Calculated properties

| compound | space group | theory | remark | mixing enthalpy with respect to P$\bar{3}$m1 ZrTe$_2$ and P$\bar{3}$m1 ZrSe$_2$ [meV atom⁻¹] |
|---|---|---|---|---|
| trigonal ordered ZrTe$_{0.25}$Se$_{1.75}$ | P3m1 | LDA | doubtful: it includes the strain energy of another functional's geometry | 5.907 |